Calculated properties

Mg2AlNbO6 [Fm-3m] by r²SCAN → unit cell volume 432.8 Å³, number of formula units Z 4, volume per atom 10.82 Å³
TiIr [Cmmm, No. 65] by MACE-MPA-0 (machine-learned potential) → unit cell volume 119.5 Å³, number of formula units Z 4
CuIn3P2Te2 [P-4m2] by r²SCAN → unit cell volume (Z = 1) 223.5 Å³, volume per atom 27.94 Å³
Hf3Zn2 [P4/mmm, No. 123] by PET-MAD-S 1.6 (machine-learned potential) → unit cell volume 186.2 Å³, number of formula units Z 2
LaSiGeNbO8 [I-4m2, No. 119] by LDA → unit cell volume 285.0 Å³, number of atoms in the cell 24
ScCdSn [Cmmm, No. 65] by r2SCAN+rVV10 → unit cell volume (Z = 4) 261.2 Å³
NbTiAl [Imma, No. 74] by PET-OMat-S (machine-learned potential) → unit cell volume (12 atoms) 204.7 Å³, volume per atom 17.06 Å³
SrScGa [P4/nmm, No. 129] by r²SCAN → unit cell volume 172.1 Å³, number of atoms in the cell 6
WSnO4 [P213] by PBEsol → unit cell volume (Z = 4) 386.7 Å³
BaSrAg2Zn2 [P-3m1] by WC → unit cell volume (6 atoms) 156.1 Å³, volume per atom 26.01 Å³
AgHgI2 [P3m1] by PET-OMAD-S (machine-learned potential) → unit cell volume 153.6 Å³, number of atoms in the cell 4
B1 CsF by RPBE → unit cell volume 253.0 Å³, number of formula units Z 4
Cs2Sb [Pnma, No. 62] by revPBE (remark: it relaxed far from the starting structure) → unit cell volume (Z = 8) 1314 Å³
AuCrO2 [P63/mmc] by LAK (remark: not the ground state) → unit cell volume (Z = 2) 101.2 Å³
NbCo4Al5 [P4/mmm, No. 123] by r²SCAN → unit cell volume 124.1 Å³, number of formula units Z 1
Ba5AgSi2O [I4/mcm, No. 140] by r2SCAN+rVV10 → unit cell volume 1182 Å³, number of atoms in the cell 36